Simulation summary

Crystal	Space group	Case	Method	Result	measured
MgN2Ti	R-3m, No. 166	-	r2SCAN	theoretical density 4.26 g/cm³; E_hull (compound itself excluded from the hull) -119 meV per atom; cohesive energy 5.56 eV atom⁻¹	-
HgSe2Sn	R-3m, No. 166	-	r2SCAN+rVV10	theoretical density 7.16 g/cm³; E_hull (compound itself excluded from the hull) 80 meV per atom; cohesive energy 2.69 eV atom⁻¹	-
Na2O6SnTe	P6322, No. 182	-	r2SCAN+rVV10	theoretical density 4.89 g/cm³; E_hull (compound itself excluded from the hull) 45 meV per atom; cohesive energy 4.22 eV atom⁻¹	-
rubidium nickel fluoride	P63/mmc, No. 194	-	r2SCAN+U	theoretical density 4.61 g/cm³; E_hull (compound itself excluded from the hull) 12 meV per atom	RbNiF3 (6H, P63/mmc): density 4.74 g/cm³ (powder, X-ray density, X-ray diffraction)
CaGeRu	P4/nmm, No. 129	-	r2SCAN+rVV10	theoretical density 5.82 g/cm³; E_hull (compound itself excluded from the hull) -38 meV per atom; cohesive energy 4.91 eV atom⁻¹; electronic DOS g(EF) 0.35 per eV per atom	-
CdFeO3	R-3	-	r2SCAN	theoretical density 6.26 g/cm³; E_hull (compound itself excluded from the hull) 31 meV per atom; cohesive energy 4.17 eV atom⁻¹; electronic DOS g(EF) 0.24 per eV per atom	-
AsIIn2Se	Pmn21, No. 31	-	r2SCAN+rVV10	theoretical density 5.26 g/cm³; E_hull (compound itself excluded from the hull) 8 meV per atom; cohesive energy 3.03 eV atom⁻¹	-
N4Si2Zr	P-3m1, No. 164	-	r2SCAN+rVV10	theoretical density 4.38 g/cm³; E_hull (compound itself excluded from the hull) 254 meV per atom; cohesive energy 6.24 eV atom⁻¹	-
NiS3U	Pnma, No. 62	-	r2SCAN	theoretical density 7.00 g/cm³; E_hull (compound itself excluded from the hull) 20 meV per atom; cohesive energy 5.06 eV atom⁻¹; electronic DOS g(EF) 0.07 per eV per atom	-
AlPtSi	Pnma, No. 62	-	r2SCAN	theoretical density 9.17 g/cm³; E_hull (compound itself excluded from the hull) 213 meV per atom; cohesive energy 5.23 eV atom⁻¹; electronic DOS g(EF) 0.38 per eV per atom	-
Ba2BeP2	Ibam, No. 72	-	PBE	theoretical density 4.27 g/cm³; cohesive energy 3.80 eV atom⁻¹	-
I3SbSe2Sn2	Cmc21, No. 36	-	r2SCAN+rVV10	theoretical density 5.42 g/cm³; E_hull (compound itself excluded from the hull) 65 meV per atom; cohesive energy 2.82 eV atom⁻¹	-
FeO10Sr9	P21/m, No. 11	-	r2SCAN+U	theoretical density 4.91 g/cm³; E_hull (compound itself excluded from the hull) 45 meV per atom	-
CuGeYb	P63/mmc, No. 194	-	r2SCAN	theoretical density 8.95 g/cm³; E_hull (compound itself excluded from the hull) 16 meV per atom; cohesive energy 3.88 eV atom⁻¹; electronic DOS g(EF) 1.58 per eV per atom	CuGeYb (hexagonal): density 9.49 g/cm³ (298 K)
I7Nb3Te	P3m1, No. 156	-	r2SCAN+rVV10	theoretical density 6.07 g/cm³; E_hull (compound itself excluded from the hull) -39 meV per atom; cohesive energy 3.67 eV atom⁻¹	-
iodyl fluoride	C2, No. 5	-	r2SCAN	theoretical density 4.49 g/cm³; E_hull (compound itself excluded from the hull) 103 meV per atom; cohesive energy 2.53 eV atom⁻¹	-
B2CoLaOs	I-4m2, No. 119	-	r2SCAN	theoretical density 9.18 g/cm³; E_hull (compound itself excluded from the hull) 22 meV per atom; cohesive energy 6.29 eV atom⁻¹; electronic DOS g(EF) 0.22 per eV per atom	-
O6RbScSe2	P63mc, No. 186	-	PBE	theoretical density 3.58 g/cm³; E_hull (compound itself excluded from the hull) -49 meV per atom; cohesive energy 4.64 eV atom⁻¹	-
L12 PbPt3	Pm-3m, No. 221	-	PBE	theoretical density 18.68 g/cm³; E_hull (compound itself excluded from the hull) 40 meV per atom; cohesive energy 4.96 eV atom⁻¹; electronic DOS g(EF) 0.32 per eV per atom	-
AuInTi2	I4/mmm, No. 139	no spin	r2SCAN	theoretical density 9.56 g/cm³; cohesive energy 4.13 eV atom⁻¹; electronic DOS g(EF) 1.151 per eV per atom	-
AcHSnZn	P3m1, No. 156	-	r2SCAN	theoretical density 7.95 g/cm³; E_hull (compound itself excluded from the hull) -76 meV per atom; cohesive energy 3.34 eV atom⁻¹	-
AlHSe	Pnnm	-	r2SCAN+rVV10	theoretical density 3.15 g/cm³; E_hull (compound itself excluded from the hull) 29 meV per atom; cohesive energy 3.48 eV atom⁻¹	-
LiAuSe	Fddd	-	r2SCAN+rVV10	theoretical density 7.46 g/cm³; E_hull (compound itself excluded from the hull) 41 meV per atom; cohesive energy 3.41 eV atom⁻¹	-
KPd3Si	Pm-3m	-	PBE	theoretical density 6.22 g/cm³; E_hull (compound itself excluded from the hull) 314 meV per atom; cohesive energy 3.48 eV atom⁻¹; electronic DOS g(EF) 0.98 per eV per atom	-
B1 barium oxide	-	-	r2SCAN+rVV10	theoretical density 6.06 g/cm³; cohesive energy 5.37 eV atom⁻¹	density 5.992 g/cm³ (rock salt, 298 K, X-ray density), cohesive energy 5.09 eV per atom
Ge3Nb12Sb	Fm-3, No. 202	-	r2SCAN	theoretical density 8.67 g/cm³; E_hull (compound itself excluded from the hull) 41 meV per atom; cohesive energy 6.05 eV atom⁻¹; electronic DOS g(EF) 1.18 per eV per atom	-
Na2TaNbO6	P21/c	-	r2SCAN	theoretical density 5.90 g/cm³; E_hull (compound itself excluded from the hull) 4 meV per atom; cohesive energy 6.17 eV atom⁻¹	-
Cu2F6Na	P41, No. 76	-	r2SCAN	theoretical density 3.40 g/cm³; E_hull (compound itself excluded from the hull) 31 meV per atom; cohesive energy 3.59 eV atom⁻¹	-
elpasolite-type CuF6K2Na	-	-	PBE	theoretical density 3.13 g/cm³; E_hull (compound itself excluded from the hull) -55 meV per atom; cohesive energy 3.64 eV atom⁻¹	-
Ni2SnSr5	I4/mcm, No. 140	-	r2SCAN	theoretical density 4.29 g/cm³; E_hull (compound itself excluded from the hull) 91 meV per atom; cohesive energy 2.90 eV atom⁻¹; electronic DOS g(EF) 0.49 per eV per atom	-
In2Ni3S2	P-3m1, No. 164	no spin	r2SCAN	theoretical density 6.10 g/cm³; cohesive energy 3.79 eV atom⁻¹; electronic DOS g(EF) 0.43 per eV per atom	-
NaRuO2	C2/m	-	r2SCAN+rVV10	theoretical density 6.09 g/cm³; E_hull (compound itself excluded from the hull) 59 meV per atom; cohesive energy 4.73 eV atom⁻¹; electronic DOS g(EF) 0.11 per eV per atom	-